{"compound": "barium rhodium oxide Ba4RhO6", "space_group": "R-3c", "method": "DFT (r2SCAN)", "in-plane electron effective mass m*ab [mₑ]": 25}
{"compound": "BaCa(CO3)2", "space_group": "P21/m", "system": "interstitial H, in the growth that favours it most", "method": "r2SCAN with HSE06 band edges", "defect formation energy at mid-gap [eV]": 1.66}
{"compound": "radium magnesium germanide RaMgGe", "space_group": "P4/nmm", "method": "DFT (r2SCAN)", "αs (opaque sample) [%]": 54, "visible light transmittance of a 10 nm film [%]": 22, "width of the photon-energy range with hyperbolic dispersion [eV]": 0.00, "⟨ε2^inter⟩ (800–2500 nm)": 5.4}
{"compound": "zirconium aluminum silicide ZrAl2Si", "space_group": "I-4m2", "method": "DFT (r2SCAN)", "formation energy per atom [eV/atom]": -0.46}
{"compound": "iron nickel silicide Fe2NiSi", "space_group": "F-43m", "method": "hybrid DFT (HSE06)", "V/N [Å³ per atom]": 11.3}
{"compound": "Ca6CoN5", "space_group": "P63/mcm", "system": "at 600 K", "method": "DFT (r2SCAN)", "median mean free path of heat carriers [nm]": 6.9, "v_median of heat-carrying phonons [km s⁻¹]": 3.7, "median relaxation time τ of the heat carriers [ps]": 1.6}
{"compound": "silver aluminum telluride Ag2AlTe3", "space_group": "Cc", "system": "(010) facet, 19.9 Å film", "method": "HISS", "work function φ [eV]": 6.00}
{"compound": "Hf2SnSb3", "space_group": "P-4m2", "method": "HSE03", "V/N [Å³ per atom]": 23.7}
{"compound": "Ti8Ni3Pd", "space_group": "P4/mmm", "method": "DFT (r2SCAN)", "ε″ (interband, 0.5 eV)": 54, "ε″ (interband, 0.75 eV)": 46, "ε″ (interband, 1 eV)": 38, "ε″ (interband, 1.25 eV)": 40, "ε″ (interband, 1.5 eV)": 37, "ε″ (interband, 2 eV)": 24}
{"compound": "lanthanum rhodium selenide LaRhSe3", "space_group": "Pnma", "method": "DFT (r2SCAN)", "shear modulus [GPa]": 39.8, "Young's modulus (Y) [GPa]": 103, "Poisson ratio": 0.30, "mass density [g/cm³]": 7.13, "bulk modulus [GPa]": 84.2, "universal anisotropy index A^U": 0.68}
{"compound": "barium nickel germanide Ba2Ni5Ge4", "space_group": "C2/m", "method": "DFT (r2SCAN)", "mass density [g/cm³]": 6.78, "E_hull (compound itself excluded from the hull) [meV/atom]": 1, "energy of cohesion [eV/atom]": 4.36, "DOS at EF [per eV per atom]": 0.61}
{"compound": "Al4Si3GeO14", "space_group": "R-3m", "method": "hybrid DFT (HSE06)", "calculated electronic band gap [eV]": 4.41}
{"compound": "cesium zinc molybdenum fluoride CsZnMoF6", "space_group": "Imma", "method": "r2SCAN+U", "formation energy per atom [eV/atom]": -2.84}
{"compound": "Ti3SiC4", "space_group": "P-6m2", "system": "on the lattice of Ge3SiC4", "method": "r2SCAN+rVV10", "mean NN distance [Å]": 1.864, "Ti-site bond length averaged over the 3 nearest neighbours [Å]": 1.872}
{"compound": "α-Ti3AlC2(0001) on top of hexagonal MoS2(0001)", "method": "r2SCAN+rVV10", "remark": "this method failed a lab check: work of separation", "separation work [J/m²]": 2.99}
{"compound": "CsMgP", "space_group": "P4/nmm", "method": "PET-OMat-S+D3(BJ) (machine-learned potential)", "formation energy per atom [eV/atom]": -0.66}
{"compound": "Sc2SeS2", "space_group": "Immm", "system": "at 300 K", "method": "DFT (r2SCAN)", "lattice thermal conductivity [W m-1 K-1]": 10, "isotopically pure κph [W m-1 K-1]": 10, "κ_lat (grain size 100 nm) [W m-1 K-1]": 5.8, "lattice thermal diffusivity [mm²/s]": 6.1, "CV per unit volume [MJ/(m³ K)]": 1.66, "heat-capacity-weighted phonon–phonon linewidth in per cent of frequency": 1.4}
{"compound": "Fr2SeI4", "space_group": "I4/mmm", "method": "r2SCAN+rVV10", "Se 4p orbital occupancy per atom": 4.0, "barycentre of the filled part of the Se 4p band referenced to the valence band edge Ev [eV]": -2.55, "I 5p orbital occupancy per atom": 5.4, "barycentre of the filled part of the I 5p band referenced to the valence band edge Ev [eV]": -1.44}
{"compound": "lanthanum magnesium nitride La3MgN3", "space_group": "P4/mmm", "method": "DFT (r2SCAN)", "avg. Bader charge (La) [e]": 1.67, "avg. Bader charge (Mg) [e]": 0.71, "avg. Bader charge (N) [e]": -1.90}
{"compound": "chromium vanadium niobium nitride Cr2VNb2N5", "space_group": "P1", "system": "P1 order", "method": "MACE-MPA-0 (machine-learned potential)", "V/N [Å³ per atom]": 9.6}
{"compound": "AuCsI4O12", "space_group": "P-1", "method": "DFT (r2SCAN)", "Cs 5p orbital occupancy per atom": 6.0, "barycentre of the filled part of the Cs 5p band referenced to the valence band edge Ev [eV]": -5.42, "Au 5d orbital occupancy per atom": 8.8, "barycentre of the filled part of the Au 5d band referenced to the valence band edge Ev [eV]": -3.40, "I 5p orbital occupancy per atom": 2.2, "barycentre of the filled part of the I 5p band referenced to the valence band edge Ev [eV]": -4.97}
{"compound": "Zr4Hf3CN6", "space_group": "P1", "system": "O_{N} (site 1 of 6), 1 in 12", "method": "DFT (r2SCAN)", "D(E) averaged from about 0.4 eV below to about 0.4 eV above EF [states/eV per atom]": 0.288}
{"compound": "lead tellurate", "space_group": "C2/c", "method": "DFT (r2SCAN)", "stiffness coefficient c11 [GPa]": 212, "stiffness coefficient c12 [GPa]": 45.8, "stiffness coefficient c13 [GPa]": 65.5, "stiffness coefficient c22 [GPa]": 172, "stiffness coefficient c23 [GPa]": 72.0, "stiffness coefficient c33 [GPa]": 151}
{"compound": "aluminum silicide Al3Si", "space_group": "Pm-3m", "system": "spin-orbit: if heavy", "method": "r2SCAN with the coupling to phonons", "r2SCAN electronic specific heat coefficient γ, including any spin-orbit correction [mJ/(mol K²)]": 6.55}
{"compound": "Ni2MgTeO6", "space_group": "P2_1/c", "method": "r2SCAN+U", "effective electron mass in the c direction [mₑ]": 0.38, "effective electron mass along a* [mₑ]": 0.40, "electron effective mass along the b axis [mₑ]": 0.43}
{"compound": "yttrium indium sulfide YInS2", "space_group": "R3m", "method": "r2SCAN+rVV10", "formation energy per atom [eV/atom]": -1.61}
{"compound": "silver selenate", "space_group": "Fddd", "system": "valence-band holes", "method": "HSE06 + spin-orbit coupling", "absolute Seebeck coefficient S(T = 600 K) at doping level N = 1e+18 cm⁻³ [μV/K]": 818, "absolute Seebeck coefficient S(T = 600 K) at doping level N = 1e+19 cm⁻³ [μV/K]": 620, "absolute Seebeck coefficient S(T = 600 K) at doping level N = 1e+20 cm⁻³ [μV/K]": 421, "absolute Seebeck coefficient S(T = 600 K) at doping level N = 1e+21 cm⁻³ [μV/K]": 222}
{"compound": "germanium dichloride", "space_group": "C2/c", "method": "r2SCAN+rVV10", "remark": "elastically unstable", "stiffness coefficient c44 [GPa]": -6.3, "stiffness coefficient c55 [GPa]": 13.5, "stiffness coefficient c66 [GPa]": 7.3, "stiffness coefficient c15 [GPa]": -6.2, "stiffness coefficient c25 [GPa]": -0.6, "stiffness coefficient c35 [GPa]": -11.1}
{"compound": "Zr4InAlN2", "space_group": "P-6m2", "method": "DFT (r2SCAN)", "abs. cross section per particle volume (small sphere in water, 400–700 nm) [μm²/μm³]": 14, "abs. cross section per particle volume (small sphere in water, 700–1350 nm) [μm²/μm³]": 5.3}
{"compound": "PdCu2SiS4", "space_group": "I-42m", "method": "DFT (r2SCAN)", "V/N [Å³ per atom]": 17.9}
{"compound": "Y8O5N", "space_group": "C222", "method": "optB88-vdW", "D(E) averaged from about 0.4 eV below to about 0.4 eV above EF [states/eV per atom]": 0.573}
{"compound": "Ni-Al-Ag-Cu compound Ni12AlAgCu2", "space_group": "P-1", "system": "+1.5% biaxial strain in the (010) plane", "method": "DFT (PBEsol)", "magnetization M [μ_B/atom]": 0.30}